DFT results

| Crystal | Space group | Functional | Colour CIELAB (L*) | Colour CIELAB (a*) | Colour CIELAB (b*) | Colour CIELAB (C*) |
|---|---|---|---|---|---|---|
| AgPd₂Rh₃Se₈ | No. 160 | r2SCAN meta-GGA | 74 | -1 | -1 | 2 |
| Ba₂Ni₂Ga₃ | No. 12 | r2SCAN meta-GGA | 76 | -3 | 5 | 6 |
| Zr₆CuC₄ | No. 63 | r2SCAN meta-GGA | 70 | 1 | 0.00 | 1 |
| MgAg₂ZnIn | No. 156 | r2SCAN meta-GGA | 83 | -1 | -6 | 6 |
| MgHfPd₄Zn₂ | No. 123 | r2SCAN meta-GGA | 73 | 6 | 5 | 8 |
| YNi₂Ge₂ | No. 129 | r2SCAN meta-GGA | 72 | 2 | 5 | 5 |
| Hf₂ZrRu₃ | No. 123 | r2SCAN meta-GGA | 76 | 2 | 3 | 4 |
| TaNbCr4 | F-43m | r2SCAN meta-GGA | 85 | -2 | 1 | 2 |
| Mg₃Ag₄In₂ | No. 164 | r2SCAN meta-GGA | 86 | 0.00 | -5 | 5 |
| PdCuGa₆ | No. 12 | r2SCAN meta-GGA | 87 | 0.00 | -2 | 2 |
| TiPd₅Au₂ | No. 139 | r2SCAN meta-GGA | 86 | 1 | 2 | 3 |
| HfV₄Mo₅ | No. 123 | r2SCAN meta-GGA | 82 | -1 | 3 | 4 |
| SrCu2BS4 | I-42m | r2SCAN meta-GGA | 43 | 4 | -10 | 11 |
| Sr₅Ag₅Zn₂ | No. 12 | r2SCAN meta-GGA | 85 | 0.00 | 3 | 3 |
| BiRh₂Te₂ | No. 194 | r2SCAN+rVV10 | 81 | -1 | 6 | 6 |
| Sr₂NiPtIn₄ | No. 38 | r2SCAN meta-GGA | 77 | 0.00 | -2 | 2 |
| CuAgIn₂ | No. 38 | r2SCAN meta-GGA | 90 | 0.00 | -1 | 1 |
| VMoIrSi | No. 216 | r2SCAN meta-GGA | 83 | -2 | 1 | 2 |
| Ba₂In₄Sn₃Ge | No. 115 | r2SCAN meta-GGA | 81 | 0.00 | -4 | 4 |
| Mg2HfIn4 | Cmmm | r2SCAN meta-GGA | 81 | 2 | 0.00 | 2 |
| Ca₄Au₃As | No. 139 | r2SCAN meta-GGA | 82 | -3 | 4 | 5 |
| YbMg₂Cu₉ | No. 194 | r2SCAN meta-GGA | 87 | 4 | 8 | 8 |
| MgAgCd₂ | No. 59 | r2SCAN meta-GGA | 91 | -1 | -2 | 2 |
| TaMoIr₂ | No. 139 | r2SCAN meta-GGA | 81 | -2 | -1 | 2 |
| CaPt₂GeSi | No. 129 | r2SCAN meta-GGA | 80 | -2 | 12 | 12 |
| ScPt₃Al₂ | No. 194 | r2SCAN meta-GGA | 71 | 6 | 0.00 | 6 |
| ordered Na₀.₅Li₁.₅Ge | No. 62 | r2SCAN meta-GGA | 69 | 7 | 24 | 25 |
| Tl₃In₂Br₆ | No. 12 | r2SCAN+rVV10 | 51 | 3 | -1 | 3 |
| TbPdSn | Pnma | r2SCAN meta-GGA | 71 | 4 | 5 | 7 |
| Sc₃Zr₈ | No. 12 | r2SCAN meta-GGA | 78 | 3 | 3 | 4 |
| CoRhGaAl | No. 216 | r2SCAN meta-GGA | 77 | 0.00 | 6 | 6 |
| TaPd4Cu3 | I4/mmm | r2SCAN meta-GGA | 83 | 1 | -2 | 2 |